First-principles data

r2SCAN+rVV10 run on CsSCN (010) surface (Pnma), top layer CsSCN, then CsSCN finished: tensile surface stress τ averaged over in-plane directions = 0.1 N/m
r²SCAN run on Zr-Be-Hg compound ZrBeHg (Cmcm) finished: volume = 17 Å³/atom
r²SCAN run on gallium aluminum nitride GaAl7N8 (Cm) finished: Fröhlich α (electrons) = 0.685, electron polaron binding energy Ep = 76 meV, effective mass of the electron polaron = 0.35 m_0, hole Fröhlich coupling constant = 1.48, polaronic binding energy of a hole = 166 meV, hole polaron effective mass = 1.8 m_0
r2SCAN+rVV10 with HSE06 band edges run on zirconium sulfide ZrS3 (Cmcm), H interstitial defect (remark: further charges may be stable) finished: E(1+/1-) - E_VBM = 1.04 eV, E_CBM - E(1+/1-) = 0.79 eV
r²SCAN run on MnGaSi (I4/mmm) finished: imaginary part of the interband dielectric function at 0.5 eV = 17, imaginary part of the interband dielectric function at 0.75 eV = 15, imaginary part of the interband dielectric function at 1 eV = 16, imaginary part of the interband dielectric function at 1.25 eV = 10, imaginary part of the interband dielectric function at 1.5 eV = 6.8, imaginary part of the interband dielectric function at 2 eV = 7.1
r²SCAN run on Al2Ir2NiTi2Mg (P-4m2), Ir-193 Moessbauer spectrometry finished: average isomer shift relative to Ir metal = 1.20 mm/s
MACE-MPA-0 (machine-learned potential) run on Pb3Sn2ZnTe6 (C2/m) finished: shear modulus (VRH average) = 16.54 GPa, Young's modulus E in the Hill approximation = 41.33 GPa, polycrystalline Poisson's ratio ν (Hill average) = 0.250, longitudinal wave speed cL in a polycrystal = 2.637 km/s, transverse elastic wave velocity in the polycrystal = 1.523 km/s, elastic Debye temperature θD = 157.2 K
r²SCAN run on strontium calcium iridium silicide SrCaIr2Si2 (P4mm) finished: wavelength of the reflectance dip = 410 nm, reflectance at the dip = 30 %